First-principles data

1. triclinic Ag$_3$Ga$_2$Sn$_2$ (P-1): r2SCAN theoretical energy gap including spin-orbit interaction 0.00 eV
2. tetragonal NbCu$_3$Zn$_2$ (P4/mmm): r2SCAN imaginary part of the interband dielectric function at 3 eV 17, imaginary part of the interband dielectric function at 5 eV 9.4
3. ceria (CeO$_2$), biaxially strained by -1.6% in the (001) plane: PBEsol lowest optical phonon frequency at Γ (imaginary shown as negative) 295.8 1/cm, direction-averaged lattice contribution to the thermal conductivity at room temperature 19.96 W/(m K), κ$_{ph}$(300 K) perpendicular to the c axis 20.12 W/(m K), c-axis component of the lattice thermal conductivity tensor at room temperature 19.62 W/(m K), lattice thermal conductivity (κ$_{xx}$ + κ$_{yy}$ + κ$_{zz}$)/3 at room temperature with one isotope per element 20.00 W/(m K) [experiment: unstrained CeO2 (Fm-3m): thermal conductivity 12 W/(m K) (300 K, technical insulator ceramic, not fully dense), thermal conductivity 11.5 W/(m K) (ceramic, 310.9 K, bulk density 6.20 g/cm3)]
4. triclinic CuZn$_3$InS$_5$ (P1), antisite Cu on the Zn sublattice ($\mathrm{Cu_{Zn}}$), on the 1a site, fractional coordinates 0.99, 0.4, 0.79: r²SCAN with HSE06 band edges (remark: further charges may be stable) emission bandwidth at room temperature for electron capture by a center of charge 0 0.23 eV
5. orthorhombic AuInGeSe$_3$ (Cmcm): r2SCAN In-site V$_{zz}$ 8.88 ×10²¹ V/m², asymmetry parameter of the electric field gradient at In 0.07, In NQCC (absolute value) 166 MHz, frequency of the uppermost In NQR line 27.6 MHz, Ge-site V$_{zz}$ 10.8 ×10²¹ V/m², asymmetry parameter of the electric field gradient at Ge 0.32
6. monoclinic ScZr$_5$ (Cm), P = 2 GPa: SevenNet-0 (machine-learned potential) volume 23 Å3/atom
7. KCu2Se2 (I4/mmm): r²SCAN+rVV10, with independent particles film k at 365 nm 0.29, 365 nm refractive index (RI) of the film 2.66
8. monoclinic GeZr$_2$O$_6$ (Cm): BEEF-vdW theoretical E$_{gap}$ 2.5 eV
9. Ru4ZnSi3 (P4/mmm): r2SCAN ω$_p$ 6.19 eV, root-mean-square Fermi velocity 6.29 ×10⁵ m/s, ρ$_0$ × λ 9.72 ×10⁻¹⁶ Ω m², ω$_p$,min 5.97 eV, maximum plasma energy ħω_p 6.30 eV, figure of merit ρλ along the optimal transport axis 9.48 ×10⁻¹⁶ Ω m²
10. Nb2W3Mo (Cmmm): r2SCAN imaginary part of the interband dielectric function at 0.5 eV 30, imaginary part of the interband dielectric function at 0.75 eV 31, imaginary part of the interband dielectric function at 1 eV 29, imaginary part of the interband dielectric function at 1.25 eV 32, imaginary part of the interband dielectric function at 1.5 eV 30, imaginary part of the interband dielectric function at 2 eV 22
11. Tm5Pb2Ge2 (Cmce), (100) surface: r2SCAN surface energy 1.0 J m⁻²
12. trigonal RbKHgZnAs$_2$ (P3m1): r²SCAN+rVV10 theoretical E$_{gap}$ 0.0 eV
13. monoclinic Ba$_2$Sb$_3$ (P2$_1$/c): r²SCAN+rVV10 band gap pressure coefficient -29.2 meV/GPa, theoretical V(dE_g/dV) 0.94 eV, theoretical rate of change of the minimum vertical gap with the natural logarithm of volume 0.83 eV, bulk modulus under hydrostatic loading 32.3 GPa
14. tetragonal Mg$_3$BN$_3$ (P4/mmm): r2SCAN lowest optical phonon frequency at Γ (imaginary shown as negative) 153.4 1/cm, direction-averaged lattice contribution to the thermal conductivity at room temperature 17.02 W/(m K), κ$_{ph}$(300 K) perpendicular to the c axis 19.08 W/(m K), lattice thermal conductivity (κ$_{xx}$ + κ$_{yy}$ + κ$_{zz}$)/3 at room temperature with one isotope per element 17.55 W/(m K)
15. orthorhombic KGaO$_2$ (Pna2$_1$): r2SCAN theoretical E$_{gap}$ 3.8 eV
16. hexagonal LiBeSb (P6$_3$mc), conduction-band electrons: HSE06 with spin–orbit coupling maximum PF/τ at room temperature with a Seebeck coefficient of at least 100 μV/K in magnitude 20 ×10¹⁰ W/(m K² s)
17. tetragonal Nb$_4$Co$_5$Sb$_5$ (I-4): r2SCAN energy above the convex hull 0.0 meV per atom, E$_{coh}$ 4.80 eV/atom, mass per unit volume 8.32 g/cm³, ΔE$_f$ with SOC -0.364 eV/atom
18. monoclinic Cr$_2$AgS$_4$ (C2/m), (001)-oriented surface, 15.8 Å thick: HSE06 work function φ 5.5 eV
19. monoclinic ZnMoO$_4$ (C2/c), conduction-band electrons: HSE06 with spin–orbit coupling thermoelectric power (TEP) at room temperature with doping of 1e+18 per cubic centimetre -656 μV K⁻¹, thermoelectric power (TEP) at room temperature with doping of 1e+19 per cubic centimetre -458 μV K⁻¹, thermoelectric power (TEP) at room temperature with doping of 1e+20 per cubic centimetre -263 μV K⁻¹, thermoelectric power (TEP) at room temperature with doping of 1e+21 per cubic centimetre -93 μV K⁻¹
20. La2Co4Ge3Sb (P4mm): r2SCAN 5d-projected electron count per La site in the occupied bands 2.3, band center ε_5d − E$_F$ of occupied La states -2.67 eV, 4f-projected electron count per La site in the occupied bands 0.2, band center ε_4f − E$_F$ of occupied La states -1.82 eV, 3d-projected electron count per Co site in the occupied bands 7.9, band center ε_3d − E$_F$ of occupied Co states -1.97 eV
21. NaCaLaF6 (P3), -2% biaxial strain in the (0001) plane: r2SCAN lowest optical phonon frequency at Γ (imaginary shown as negative) 101.8 1/cm, mean electronic dielectric constant ε$_∞$ 2.377, polarization-averaged long-wavelength refractive index 1.542, extraordinary minus ordinary refractive index 0.024
22. RbHfSe2 (R-3m), no spin: r²SCAN+rVV10 mass per unit volume 6.78 g/cm³, E$_{coh}$ 4.70 eV/atom, D(E$_F$) 0.393 per eV per atom
23. triclinic C$_{28}$H$_{34}$CoN$_4$O$_{12}$ (P-1): r²SCAN+rVV10 energy offset ΔE to the next same-spin valence band 0.03 eV, energy offset to the valence-band maximum of the other spin channel 0.40 eV
24. tetragonal Fe$_2$Pd$_9$Ag (P4/mmm): r2SCAN Fe-site V$_{zz}$ -0.42 ×10²¹ V/m², asymmetry parameter of the electric field gradient at Fe 0.00, Ag-site V$_{zz}$ 1.43 ×10²¹ V/m², asymmetry parameter of the electric field gradient at Ag 0.00
25. Ba2CuAuO4 (P4/mmm): SevenNet-0 (machine-learned potential) K$_0$ 68 GPa
26. a-Ge$_9$Se$_{91}$ (at.%): r²SCAN+rVV10 (remark: a learned potential made the glass) dens. 4.17 g/cm³
27. orthorhombic Y$_3$CuZn$_2$ (Cmmm): r2SCAN ρ × λ (worst axis) 14.7 ×10⁻¹⁶ Ω m²
28. tetragonal NpNi$_2$Ge$_2$ (I4/mmm): r2SCAN ω$_p$ 3.46 eV, root-mean-square Fermi velocity 3.22 ×10⁵ m/s, ω$_p$,min 3.14 eV, maximum plasma energy ħω_p 4.01 eV
29. orthorhombic In$_2$SnAs$_3$ (Imm2): r²SCAN+rVV10 4s-projected electron count per As site in the occupied bands 1.6, band center ε_4s − E$_F$ of occupied As states -11.65 eV, 4p-projected electron count per As site in the occupied bands 3.7, band center ε_4p − E$_F$ of occupied As states -3.72 eV
30. tetragonal CaAg$_2$Ga$_2$ (P4/nmm): r2SCAN imaginary part of the interband dielectric function at 3 eV 3.7, imaginary part of the interband dielectric function at 5 eV 4.9
31. rhombohedral Ba$_4$Mn$_3$TiO$_{12}$ (R-3m): r²SCAN+U electron effective mass in the ab plane 18 m₀
32. tetragonal AgBiF$_4$ (I4$_1$/amd): r2SCAN F-site V$_{zz}$ 3.63 ×10²¹ V/m², asymmetry parameter of the electric field gradient at F 0.58